{"formula": "vanadium(IV) fluoride (VF4)", "sg": "P2_1/c", "case": "F 1s core level, reference: LiF, in space group 225", "xc": "DFT-r2SCAN", "core-level shift (CLS) [eV]": 1.79, "initial-state CLS [eV]": 3.51, "relaxation contribution to the binding energy shift [eV]": -1.72}